Computed values

formula; symmetry; case; theory; remark; result
4H-CSi; -; Ga at the Si position adjacent to Sc at the Si position (GaSi–ScSi); hybrid DFT (HSE06); shallow levels aren't counted; "max. stable charge state 0 e; lowest stable charge state q_min -2 e"
perovskite LaO3Sc; -; Mg at the Sc position (MgSc); DD-RSH-CAM; -; "(+1/−1) CTL above the VBM 1.44 eV; (+1/−1) CTL below the CBM 5.78 eV"
B4CrNb; Immm; -; DFT (r2SCAN); -; "L* 79; CIELAB a* 2; b* value 6; C* (CIELAB color) 6"
Ba2Sb2Zn; Ibam; -; r2SCAN+rVV10; without LO-TO splitting; maximum zone-center phonon frequency (no LO-TO splitting) 171 cm^-1